Simulation summary

| compound | symmetry | theory | result |
|---|---|---|---|
| Al6ON3 | P3m1 | r2SCAN meta-GGA | conventional cell volume 127.7 Å³; number of formula units Z 1 |
| triclinic Fe6 Mo1 O12 | P1 | PBE+U | volume of the conventional unit cell (19 atoms) 201.4 Å³; volume per atom 10.60 Å³ |
| rhombohedral As1 Na1 S1 Zr1 | R3m | HSE06 hybrid DFT | volume of the conventional unit cell (hexagonal axes, Z = 3) 262.1 Å³; volume per atom 21.84 Å³ |
| orthorhombic Ge1 Si3 | Pmm2 | r2SCAN meta-GGA | unit cell volume 165.8 Å³; number of formula units Z 2 |
| Zn2SiO4 | R-3 | r2SCAN0 | unit cell volume (hexagonal axes) 1544 Å³; number of atoms in the cell 126 |
| monoclinic Ge2 Sm1 Y1 | P21/m | r2SCAN meta-GGA | unit cell volume 187.3 Å³; number of formula units Z 2; volume per atom 23.41 Å³ |
| monoclinic Ag1 Ba6 O2 | C2/c | HSE06 hybrid DFT | unit cell volume (Z = 4) 1698 Å³; volume per atom 47.16 Å³ |
| tetragonal Ag4 F1 H3 | I4/mmm | HSE06 hybrid DFT | volume of the unit cell 200.2 Å³; number of atoms in the cell 16 |
| tetragonal Hg3 La2 Sr1 | P4/mmm | r2SCAN+SOC | unit cell volume (Z = 1) 179.7 Å³ |
| Nb2Mo3 | C2/m | rev-vdW-DF2 | unit cell volume 165.6 Å³; number of formula units Z 2 |
| triclinic F6 H1 N1 S2 | P1 | rev-vdW-DF2 | unit cell volume 147.6 Å³; number of formula units Z 1; volume per atom 14.76 Å³ |
| Ni2CuSi4 | R-3m | r2SCAN meta-GGA | volume of the unit cell (hexagonal axes) 276.4 Å³; number of atoms in the cell 21 |